Calculated properties

With HSE06 hybrid DFT, we obtain for hexagonal NaLuTe₂ (P6₃/mmc) a unit-cell volume (8 atoms) of 251.3 Å³.
Calculations on Mg5Al6O14 (P-1) with r2SCAN meta-GGA yield a volume of the unit cell (50 atoms) of 466.5 Å³.
Calculations on hexagonal PrHg₂ (P6/mmm) with r2SCAN meta-GGA (remark: not the ground state) yield a cell volume V (Z = 1) of 77.62 Å³ and a volume per atom of 25.87 Å³.
With r2SCAN+rVV10, we obtain for trigonal AlGeTe (P3̄m1) a unit cell volume (6 atoms) of 168.4 Å³.
With DFT (PBEsol), we obtain for tetragonal HgSiN₂ (I4̄2d) a unit cell volume (16 atoms) of 194.3 Å³.
With r2SCAN meta-GGA, we obtain for Ca4Zr3V8WO32 (Cm) a cell volume V of 1196 Å³, a number of formula units Z of 2 and a volume per atom of 12.46 Å³.
With PET-OMat-S (machine-learned potential), we obtain for monoclinic NbWSi₄ (C2/m) a cell volume of 171.0 Å³ and a number of atoms in the cell of 12.
Calculations on cubic Li₂CdTl (F4̄3m) with DFT (PBEsol) yield a volume of the conventional unit cell (Z = 4) of 306.3 Å³.
With rev-vdW-DF2, we obtain for tetragonal AgAuBr₄ (I4/mcm) a conventional cell volume (Z = 4) of 654.5 Å³.
Calculations on rhombohedral RbYTlInI₆ (R3) with r2SCAN meta-GGA yield a unit cell volume (hexagonal axes, Z = 3) of 1455 Å³ and a volume per atom of 48.51 Å³.
With PET-OMAD-S (machine-learned potential), we obtain for cubic LiHfPtGa (F4̄3m) a unit cell volume of 244.1 Å³ and a number of formula units Z of 4.
Calculations on monoclinic Tb₁₉As₇Se₁₈ (Cm) with r2SCAN+rVV10 yield a volume of the conventional unit cell of 2417 Å³ and a number of formula units Z of 2.
With r2SCAN meta-GGA, we obtain for monoclinic lanthanum magnesium titanate (P2₁/c) a volume of the conventional unit cell of 244.2 Å³, a number of atoms in the cell of 20 and a volume per atom of 12.21 Å³.
With PET-OMat-S (machine-learned potential), we obtain for trigonal SrAlSiH (P3m1) a volume of the conventional unit cell (Z = 1) of 76.46 Å³.
With r2SCAN+rVV10, we obtain for melilite-type Na₂ZnV₂O₇ a unit cell volume (Z = 2) of 337.2 Å³.
With r2SCAN meta-GGA, we obtain for tetragonal Cu₂MoO₆ (P4₂/mnm) a cell volume V (18 atoms) of 182.7 Å³.